First-principles data

## SnRh₄Sb (Cmcm, orthorhombic)
DFT (r2SCAN) results
unit cell volume: 382.1 Å³
number of formula units Z: 4

## Y₂Ce₃LaN₆ (C2/m, monoclinic)
DFT (r2SCAN) results
conventional cell volume: 387.4 Å³
number of atoms in the cell: 24

## FeKF₆ (R-3m, rhombohedral)
B3LYP results
volume of the unit cell (hexagonal axes): 362.9 Å³
number of formula units Z: 3

## Zr₃SiO₈ (P2/m, monoclinic)
rigid-ion Morse (force field) results
cell volume V (12 atoms): 139.9 Å³
volume per atom: 11.65 Å³

## MgSn2HgTe4 (P2/m)
DFT (r2SCAN) results
unit cell volume: 239.0 Å³
number of atoms in the cell: 8
volume per atom: 29.88 Å³

## CuGeF₆ (P-1, triclinic)
DFT (r2SCAN) results
cell volume: 93.48 Å³
number of atoms in the cell: 8

## Rh₃ScY₂ (Cmmm, orthorhombic)
PET-OMat-S (machine-learned potential) results
unit cell volume: 229.4 Å³
number of atoms in the cell: 12

## Pd₂SrAs₂ (P4/nmm, tetragonal)
DFT-PBEsol results
unit cell volume: 194.6 Å³
number of formula units Z: 2

## Cu₂Pd (I4/mmm, tetragonal)
DFT-PBEsol results
cell volume (Z = 2): 74.59 Å³

## Ti₅PtBa₆O₁₈ (P3m1, trigonal)
r²SCAN+rVV10 results
cell volume V: 396.0 Å³
number of formula units Z: 1

## Zn₃SiS (P3m1, trigonal)
DFT-PBEsol results
conventional cell volume (Z = 1): 91.82 Å³

## Be₈PtV₃ (P3m1, trigonal)
DFT (r2SCAN) results
unit cell volume (Z = 1): 116.9 Å³